Simulation summary

r2SCAN gives CaAuO2 in C2/m an ε_inf of 6.91, a phonon contribution to the static permittivity of 9.20, a refractive index n of 2.63, a birefringence of 0.722, a below-bandgap Fresnel reflectance of 0.201 and a high-frequency polarizability α_∞ of 8.90 Å³ per formula unit. r2SCAN gives Y5ScAg6 in Cmmm a ρλ product along the least favorable axis of 14.9 ×10⁻¹⁶ Ω m². r2SCAN predicts that Sc2PdPt2Zn in Ibam has a Sc 3d contribution to N(E_F) in states per eV per Sc atom of 0.57, a Pd 4d contribution to N(E_F) in states per eV per Pd atom of 0.19, a Pt 5d contribution to N(E_F) in states per eV per Pt atom of 0.13 and a Zn 3d contribution to N(E_F) in states per eV per Zn atom of 0.007. r2SCAN gives ZnTcF6 in P-31c a m*_DOS (electrons) of 13 m_e, a conduction band effective density of states N_c at 300 K of 1.1e+21 per cm³, an E(next same-spin CB) − E(lowest CB) of 0.00 eV, a hole effective mass m_h* of 37 m_e, a density-of-states mass m_d* for holes of 30 m_e and an effective density of states in the valence band at 300 K of 4.1e+21 per cm³.